Computed values

Bi2Mg16Cd7Te23 in No. 1 by HSEsol -> cell volume V (48 atoms) 1624 Å³
L12 TiIr3 in No. 221 by MACE-MPA-0 (machine-learned potential) -> unit cell volume (Z = 1) 58.45 Å³
hcp terbium by revPBE+D3 -> volume of the unit cell 61.76 Å³, number of atoms in the cell 2
calcium hydride fluoride in No. 216 by SevenNet-l3i5 (machine-learned potential) -> unit cell volume (12 atoms) 163.7 Å³
cadmium tin phosphide chalcopyrite by r2SCAN meta-GGA -> volume of the unit cell (16 atoms) 407.7 Å³, volume per atom 25.48 Å³
SnSSe in P63mc by DFT-LDA -> cell volume 131.7 Å³, number of formula units Z 2
YNiAl in No. 189 by r2SCAN0 -> volume of the conventional unit cell 161.8 Å³, number of atoms in the cell 9, volume per atom 17.98 Å³
MgPdNiIn in F-43m by HSE06 hybrid DFT -> unit-cell volume (Z = 4) 249.9 Å³
TaNi3 in No. 223 by r2SCAN+rVV10 -> volume of the unit cell (8 atoms) 97.02 Å³
LaB2C2 in No. 127 by PET-OMAD-S (machine-learned potential) -> cell volume V (10 atoms) 114.5 Å³, volume per atom 11.45 Å³
WMoS2Se2 in P3m1 by PBE+D3(BJ) -> conventional cell volume 222.1 Å³, number of formula units Z 2
zinc-blende CdTe in F-43m by rSCAN -> volume of the unit cell (8 atoms) 279.9 Å³
silicon hexaboride in No. 221 by rVV10 -> unit-cell volume (7 atoms) 71.19 Å³, volume per atom 10.17 Å³
cubic rubidium borohydride in No. 216 by revPBE+D3 -> cell volume (24 atoms) 336.0 Å³
WSi in No. 38 by OFR2 -> conventional cell volume 59.01 Å³, number of formula units Z 2, volume per atom 14.75 Å³
gamma-tin nitride by r2SCAN meta-GGA -> unit-cell volume (56 atoms) 738.1 Å³
SrMoWS6 in No. 5 by HSE06 hybrid DFT -> volume of the unit cell 425.0 Å³, number of atoms in the cell 18, volume per atom 23.61 Å³
Mg4RhCu in No. 97 by PET-MAD-S 1.6 (machine-learned potential) -> volume of the conventional unit cell 215.2 Å³, number of atoms in the cell 12
Ta5Au in P2/m by HSEsol -> cell volume V (6 atoms) 104.4 Å³, volume per atom 17.41 Å³
CaMg5Sb2As2 in No. 164 by r2SCAN+rVV10 -> unit cell volume (10 atoms) 244.6 Å³, volume per atom 24.46 Å³
scheelite-type lutetium orthovanadate by PET-MAD-S 1.6 (machine-learned potential) -> volume of the unit cell 271.4 Å³, number of formula units Z 4
HfGe in No. 62 by r2SCAN meta-GGA -> unit-cell volume (Z = 4) 145.2 Å³
BaPd2P4 in I4/mmm by r2SCAN meta-GGA -> conventional cell volume 279.3 Å³, number of formula units Z 2, volume per atom 19.95 Å³
Y3MoN5 in No. 60 by r2SCAN meta-GGA -> unit cell volume (Z = 8) 1095 Å³, volume per atom 15.21 Å³
manganese orthovanadate in No. 64 by r2SCAN+U -> cell volume V (Z = 4) 618.8 Å³
YCuTe2 in No. 12 by HSE06 hybrid DFT -> unit-cell volume (Z = 4) 450.1 Å³
Ag2CdGeS2Se2 in No. 42 by HSE06 hybrid DFT -> unit cell volume (32 atoms) 796.5 Å³
Pb2MgSn3Se6 in C2/m by MACE-MPA-0 (machine-learned potential) -> unit cell volume 670.5 Å³, number of formula units Z 2
Tl2BiFeO6 in No. 15 by r2SCAN+U -> cell volume V (Z = 4) 603.2 Å³
BaSrZr2O6 in No. 160 by rSCAN -> cell volume V (hexagonal axes) 436.0 Å³, number of formula units Z 3
3C-silicon carbide in No. 216 by BEEF-vdW -> volume of the unit cell 83.60 Å³, number of atoms in the cell 8
BiMnAuO5 in No. 55 by r2SCAN+U -> conventional cell volume 410.2 Å³, number of atoms in the cell 32, volume per atom 12.82 Å³